Computed values

S2Se4Sn2Zr (space group Cm, no. 8), two-dimensional structure, layer count 2; PET-MAD-S 1.6+D3(BJ) (machine-learned potential); energy of cleavage: 0.33 J/m^2
Nb2CSe2 (space group R-3m), sheet, 3 layers; rev-vdW-DF2 (remark: doubtful); energy of cleavage: 0.46 J/m^2
AsP5 (space group Cm), sheet, 1 layer; rev-vdW-DF2; energy of cleavage: 0.47 J/m^2
BiBr4Te2 (space group P-1, no. 2), two-dimensional structure, layer count 2; HSE06+D3; energy of cleavage: 0.22 J/m^2
BrPoRh (space group C2/m, no. 12), two-dimensional structure, layer count 3; HSE06+D3; energy of cleavage: 0.29 J/m^2
HfS6SnTi (space group R3, no. 146), two-dimensional structure, 1 monolayer; rVV10; energy of cleavage: 0.36 J/m^2
PbFAt (space group P4/nmm), sheet, 1 layer; r²SCAN+rVV10; energy of cleavage: 0.26 J/m^2
BiCuZn (space group Cmcm, no. 63), two-dimensional structure, 1 monolayer; rVV10 (remark: doubtful: the k-mesh, or the interpolation on it, may be too coarse); energy of cleavage: 0.52 J/m^2
SbAsO3 (space group P21/c), sheet, 3 layers; r²SCAN+D3(BJ); energy of cleavage: 0.39 J/m^2
TiCl2 (titanium(II) chloride) (space group Fmm2, no. 42), two-dimensional structure, 1 monolayer; r²SCAN+D3(BJ); energy of cleavage: 0.30 J/m^2
4H-silver(I) iodide, two-dimensional structure, layer count 4; r²SCAN+D3(BJ); energy of cleavage: 0.25 J/m^2
ZrTeSe4 (space group P2/m), sheet, 2 layers; SevenNet-0+D3(BJ) (machine-learned potential); energy of cleavage: 0.34 J/m^2